{"compound": "Y2WO6", "space_group": "P212121", "system": "O vacancy, site 4a at 0.08 0.84 0.03", "method": "DD-RSH-CAM", "remark": "further charges may be stable", "(2+/0) charge transition level above the VBM [eV]": 4.74, "(2+/0) charge transition level below the CBM [eV]": 1.49}